Computed values

Crystal, Space group, System, Functional, Remark, Result
monoclinic Tl₂KBrF₂, "P2₁/m, #11", -, r2SCAN+SOC, -, spin splitting of the valence band 0.00 meV; α (VB spin splitting) 0.00 eV Å; conduction band spin-splitting energy 0.00 meV; k-linear conduction-band spin-splitting coefficient 0.00 eV Å
Sr3BiN, Pm-3m, "(100) surface, ending in half a plane of Sr2N over SrBi", r2SCAN+rVV10, -, specific surface energy 0.98 J m-2
B-type scandium sesquioxide, "C2/m, #12", "scandium vacancy, 4i site at (0.19, 0, 0.14)", r2SCAN with HSE06 band edges, further charges may be stable, charge-state transition level (3+/+) referenced to the VBM 0.73 eV; charge-state transition level (3+/+) under the CBM 4.50 eV; charge-state transition level (+/2−) referenced to the VBM 1.05 eV; charge-state transition level (+/2−) under the CBM 4.18 eV; charge-state transition level (2−/3−) referenced to the VBM 1.34 eV; charge-state transition level (2−/3−) under the CBM 3.89 eV
Ba2CaBiO6, R-3, -, r2SCAN+SOC, -, DOS near EF (about ±0.4 eV) 0.846 states/eV per atom
monoclinic C₂H₅NaO₆P₂Zn, "P2₁/c, #14", -, r2SCAN+rVV10, -, zinc 3d occupation number per atom 9.9; occupied Zn 3d band center relative to the valence band maximum -3.82 eV; hydrogen 1s occupation number per atom 0.6; occupied H 1s band center relative to the valence band maximum -4.75 eV; carbon 2p occupation number per atom 3.4; occupied C 2p band center relative to the valence band maximum -3.77 eV
monoclinic PaTl₅S₆, "C2/m, #12", -, r2SCAN+rVV10, -, ε2 at 0.5 eV excluding the intraband (Drude) term 4.2; ε2 at 0.75 eV excluding the intraband (Drude) term 1.4; ε2 at 1 eV excluding the intraband (Drude) term 5.2; ε2 at 1.25 eV excluding the intraband (Drude) term 4.6; ε2 at 1.5 eV excluding the intraband (Drude) term 5.6; ε2 at 2 eV excluding the intraband (Drude) term 5.4
trigonal Co₆Nb₄SiGe, "P-3m1, #164", "(1,1) superlattice", r2SCAN meta-GGA, -, mean atomic volume 12.7 Å^3/atom
fcc cobalt metal, -, "substitutional cadmium dopant, substituted fraction x = 1/27", DFT-LDA, doubtful: it includes the strain energy of another functional's geometry, substitution energy E_sub 1.28 eV